Computed values

When ScNbNi2Sn2 (I-42d) is calculated with r²SCAN+rVV10, the total spin moment is 0.00 μB/formula unit.